- tetragonal ZrNiAu (I4mm, #107): r²SCAN, harmonic, at constant volume harmonic phonon specific heat C_ph at 298 K using the r2SCAN functional 72.0 J/(mol K)
- monoclinic Co3Si4 (C2/m, #12): r2SCAN formation energy relative to the convex hull 235 meV/atom, cohesive energy (E_coh) 4.90 eV/atom, DOS at E_F 0.59 per eV per atom, bare Sommerfeld coefficient 9.80 mJ/(mol K²), density ρ 5.54 g/cm³
- monoclinic Cs4AgAuF (P2_1/m, #11): r2SCAN formation energy relative to the convex hull 88 meV/atom, cohesive energy (E_coh) 2.25 eV/atom, DOS at E_F 0.68 per eV per atom, bare Sommerfeld coefficient 11.13 mJ/(mol K²), density ρ 4.10 g/cm³, ΔE_f with SOC -0.821 eV/atom
- orthorhombic NbSi (P2_12_12_1, #19): r2SCAN formation energy relative to the convex hull 110 meV/atom, cohesive energy (E_coh) 6.09 eV/atom, DOS at E_F 0.36 per eV per atom, bare Sommerfeld coefficient 1.70 mJ/(mol K²), density ρ 6.39 g/cm³
- rhombohedral RbRa2Ni2F9 (R3m, #160): r²SCAN+U constant-volume heat capacity at 50 K 85 J/(mol K), constant-volume heat capacity at 100 K 185 J/(mol K), constant-volume heat capacity at 200 K 280 J/(mol K), constant-volume heat capacity at 298 K 314 J/(mol K), constant-volume heat capacity at 600 K 339 J/(mol K), constant-volume heat capacity at 1000 K 346 J/(mol K)
- BaPtNiAs2 (I-4m2): PBEsol+DMFT Sommerfeld coefficient 10.295 mJ/(mol K²)
- monoclinic HfAuSi (C2/m, #12): r2SCAN formation energy relative to the convex hull 12 meV/atom, cohesive energy (E_coh) 5.41 eV/atom, DOS at E_F 0.34 per eV per atom, bare Sommerfeld coefficient 2.40 mJ/(mol K²), density ρ 13.15 g/cm³, ΔE_f with SOC -0.617 eV/atom
- orthorhombic SrGa2Sn3 (Pmc2_1, #26): PET-MAD, harmonic, on a structure that the potential relaxed and DFT didn't upper-to-lower edge frequency ratio of the lowest phonon band gap (machine-learning potential, 1 if no gap) 1, MLIP zero-point energy E_ZPE 23.1 meV/atom, S_vib (298 K, MLIP) 246.0 J/(mol K)